Computed values

| Formula | Space group | System | Method | Remark | Result | experimental value |
|---|---|---|---|---|---|---|
| SnB<sub>4</sub>S<sub>7</sub> | Pmn2<sub>1</sub> | - | r²SCAN | - | main Raman peak position 223 cm^-1; percent area of the most intense Raman band 18; scattering efficiency of the strongest Raman line 500 ×10⁻⁹ per cm per sr; spectrally integrated Raman efficiency (all bands) 2800 ×10⁻⁹ per cm per sr; average electronic dielectric constant 7.07 | - |
| HfTa<sub>3</sub>Cr<sub>8</sub> | P-4m2 | - | r²SCAN | without LO-TO splitting | highest optical phonon frequency at Γ 406 cm^-1 | - |
| Hf2SnSSe5 | P3m1 | +2% biaxial strain in the (0001) plane | HSE06+D3 | - | strain along the (0001) plane normal -0.984 % | - |
| P213 ZrOS(110) on I-42d CuInS2(110) | - | - | r2SCAN+rVV10 with HSE06 band edges | - | ΔE<sub>v</sub> (ZrOS relative to CuInS<sub>2</sub>) -1.39 eV; ΔE<sub>c</sub> (ZrOS relative to CuInS<sub>2</sub>) 0.907 eV | - |
| Ta2O5 | Pmmn | temperature: 300 | HSE | - | phonon thermal conductivity along c at room temperature from Boltzmann transport calculations with the HSE06 hybrid functional 18.73 W/m·K | Ta2O5 (phase not stated): thermal conductivity = 0.2 W/(m K) (thin film coating, photothermal displacement) |
| Sr<sub>3</sub>WO<sub>6</sub> | R-3 | H interstitial, optimal growth conditions for forming the defect | r2SCAN with HSE06 band edges | - | defect formation energy at the valence band maximum (q = +1) -2.22 eV; defect formation energy at the valence band maximum (q = 0) 1.42 eV; defect formation energy at the valence band maximum (q = -1) 5.17 eV | - |
| CsInAs | C2/m | - | r²SCAN | doubtful | average electron effective mass 0.28 m_e | - |
| ZrHfZn | I4mm | - | GGA-PBEsol | - | wavenumber of the lowest-lying optical phonon at the Brillouin zone centre (negative if imaginary) 134.8 cm^-1 | - |
| Sr<sub>2</sub>PtI | P2<sub>1</sub>/m | - | HSE | - | theoretical band gap with SOC 0.00 eV | - |
| Sc<sub>4</sub>Pt<sub>5</sub> | P6<sub>3</sub>/mcm | - | r²SCAN | - | unscreened plasma energy of the conduction electrons 3.34 eV; smallest principal Drude plasma energy ħω_p 3.24 eV; lowest plasmon energy 12.02 eV; plasmonic FOM (−Re ε/Im ε) at 633 nm 0.21; solar absorptance α<sub>s</sub> (opaque) 41 %; visible light transmittance of a 10 nm film 22 % | - |
| W<sub>3</sub>MoSe<sub>4</sub>S<sub>4</sub> | P3m1 | - | r2SCAN+rVV10 | - | bulk-to-shear modulus ratio 1.40; longitudinal sound velocity 3.74 km/s; shear-wave speed c<sub>s</sub> 2.26 km/s; mean acoustic wave velocity 2.50 km/s; Θ<sub>D</sub> 278 K; κ<sub>ph</sub>,min 0.64 W/m·K | - |
| tetragonal BaTiO<sub>3</sub> | P4mm | Cl-for-O substitution, 1b site (0.5, 0.5, 0.04) | HSE | further charges may be stable; By its imaginary polar vibration the perfect crystal would distort at 0 K, and these numbers are for the undistorted form | trap level E<sub>t</sub> − E<sub>v</sub> (+1/0) 3.13 eV; trap depth E<sub>c</sub> − E<sub>t</sub> (+1/0) 0.22 eV | - |
| NbPt<sub>3</sub> | P6<sub>3</sub>/mmc | - | HSE | - | DOS within ~0.4 eV of E<sub>F</sub> 0.416 states/eV per atom; VRH shear modulus G 111.6 GPa; Hill-averaged Young's modulus 295.6 GPa; elastic tensor component C<sub>11</sub> 480.9 GPa; elastic tensor component C<sub>12</sub> 194.7 GPa; elastic tensor component C<sub>13</sub> 181.8 GPa | - |
| Sc3WB7 | Cmcm | - | r²SCAN | - | shear modulus G 189 GPa; E-modulus 433 GPa; Poisson's ratio ν 0.15; calculated density 5.72 g/cm³; bulk modulus −V(∂P/∂V) 203 GPa; universal anisotropy 0.15 | - |
| MnZnF<sub>4</sub>(010) slab | P2<sub>1</sub>/c | 9.6 Å thin film | HSEsol | not the ground state | theoretical energy gap 3.86 eV | - |
| amorphous Zr<sub>2</sub>Al<sub>2</sub>O<sub>7</sub> | - | Ag interstitial | HSE | this method missed its lab check; a learned potential made the glass; only 3 of 6 sites gave a value; often inside a band | site-to-site standard deviation of the vertical transition level (+1 → +2) relative to the valence band maximum 0.04 eV | - |
| Cu<sub>2</sub>InAlS<sub>4</sub> | I-42m | - | r²SCAN | - | average Cu Bader charge 0.52 e; average In Bader charge 1.34 e; average Al Bader charge 2.33 e; average S Bader charge -1.18 e | - |
| Mg2Sc6C | Fm-3m | B substituting for C, 1 in 4 | SevenNet-0 (machine-learned potential) | - | substitution energy E<sub>sub</sub> 0.89 eV | - |
| RbKMnSe2S | C2/m | - | r2SCAN+rVV10 shifted to the HSE06 gap | - | theoretical excess of the optical onset over the energy gap 0.19 eV; direct absorption onset at α = 10 μm⁻¹ 1.06 eV; direct-transition absorption coefficient α(589 nm) 21 per μm; ideal solar cell efficiency for a 0.5 μm thick absorber with direct absorption only 23.7 % | - |
| LiCa<sub>2</sub>C<sub>3</sub>H | P4/mbm | Al-for-C substitution, 4g site at (0.36, 0.86, 0), under growth conditions most favorable to the defect | r2SCAN with HSE06 band edges | - | defect formation energy at mid-gap 3.54 eV | - |
| Mg<sub>14</sub>ZnCoO<sub>16</sub> | Pmmm | - | r2SCAN+U | - | largest sphere-integrated spin magnetisation 2.58 Bohr magnetons | - |
| C<sub>10</sub>H<sub>16</sub>Cl<sub>2</sub>N<sub>4</sub>O<sub>3</sub> | P-1 | - | r2SCAN+rVV10 | - | shortest H–O distance 0.99 Å; shortest H–N distance 1.01 Å; shortest C–H distance 1.08 Å; shortest C–N distance 1.29 Å; shortest C–O distance 1.31 Å; distance between nearest carbon atoms 1.38 Å | - |
| LaTiAs2 | C2/m | - | r2SCAN+rVV10 | - | magnetization M 0.00 μB/atom | - |
| SnPbGe<sub>4</sub>S<sub>2</sub>Te<sub>4</sub> | Cm | - | HSE | - | minimum first-shell distance around Sn 2.648 Å; distance from tin to the furthest atom in its first coordination sphere 2.701 Å | - |
| ScZr<sub>3</sub>P<sub>4</sub> | P2/c | - | r²SCAN | - | unscreened plasma energy of the conduction electrons 4.60 eV; smallest principal Drude plasma energy ħω_p 4.06 eV; lowest plasmon energy 18.49 eV; solar absorptance α<sub>s</sub> (opaque) 46 %; visible light transmittance of a 10 nm film 44 %; width of the hyperbolic frequency range 0.00 eV | - |
| CaTiTeO<sub>6</sub> | P-31c | p-type carriers | r2SCAN with spin–orbit coupling | The holes are so heavy that they may hop rather than move in bands, which the calculation assumes | thermopower at room temperature for a doping level of 1e+18 cm⁻³ 812 μV/K; thermopower at room temperature for a doping level of 1e+19 cm⁻³ 614 μV/K; thermopower at room temperature for a doping level of 1e+20 cm⁻³ 416 μV/K; thermopower at room temperature for a doping level of 1e+21 cm⁻³ 219 μV/K | - |
| Sc<sub>3</sub>Hf<sub>4</sub> | P6<sub>3</sub>/m | - | r²SCAN | - | unscreened plasma energy of the conduction electrons 2.29 eV; lowest plasmon energy 15.38 eV; solar absorptance α<sub>s</sub> (opaque) 44 %; visible light transmittance of a 10 nm film 21 %; width of the hyperbolic frequency range 0.00 eV; absorptive part ε<sub>2</sub> of the interband dielectric function averaged from 800 to 2500 nm 33 | - |
| Zn<sub>3</sub>Ge<sub>5</sub>Re<sub>4</sub>O<sub>6</sub>N<sub>10</sub>(11-20) slab | R3m | - | r²SCAN | - | surface energy σ 2.01 J/m2 | - |
| Ni2PtSi | Fmmm | - | r²SCAN | - | bulk modulus K 229 GPa | - |
| AgCd2PuO6 | R3 | - | r2SCAN+U | - | cell volume per atom 14.0 Å3/atom | - |
| Na3Sc2USe6 | C2/m, #12 | - | r²SCAN | - | cell volume per atom 24.5 Å3/atom | - |
| Na<sub>2</sub>W<sub>4</sub>O<sub>13</sub> | C2/m | - | r2SCAN with spin–orbit coupling | - | thermoelectric power of the undoped crystal along its lowest-resistivity direction at 900 K -568 μV/K; zero-doping Seebeck coefficient at 900 K in the second most conductive principal direction -924 μV/K | - |